DFT results

Formula & Space group & Theory & Remark & Total spin moment [μB per formula unit] \\
\hline
CaCO3 & P21/c & r2SCAN & - & 0.00 \\
RuCo3Mo4W2 & Amm2, orthorhombic & r2SCAN & doubtful: two programs disagree under PBEsol; another spin order may be lower & 4.79 \\
rutile vanadium(IV) oxide & P42/mnm, tetragonal & HSE12s & - & 1.00 \\
Ti3GeC2 & P63/mmc, hexagonal & BLYP & - & 0.00 \\
Ti5SiSb2 & I4/mcm & r2SCAN & - & 0.00 \\
Co9H & P-3m1, trigonal & r2SCAN & - & 0.00 \\
BiAsO3 & Pna21, orthorhombic & r²SCAN+D4 & - & 0.00 \\
L21 Ir2MnSi & - & TPSS & - & 5.04 \\
NiPdFe & Amm2, orthorhombic & r2SCAN & another spin order may be lower & 4.10 \\
LaHfCoSi & Pmm2 & r2SCAN & - & 1.14 \\
Al3CoIr2Ti3 & P-62m, hexagonal & PBEsol & - & 0.29 \\
CoErGe & P-62m, hexagonal & r2SCAN & 4f moments left out; the magnetic order is undecided & 0.00 \\
FeV2Ge & Ama2, orthorhombic & r2SCAN & - & 0.00 \\
Magnéli phase tetravanadium heptoxide & - & r²SCAN+U+rVV10 & - & 6.00 \\
Ni5PtFeMn & P4/mmm, tetragonal & LDA & another spin order may be lower & 9.30 \\
AgNa6Br8 & Fm-3m, cubic & r²SCAN+rVV10 & - & 1.00 \\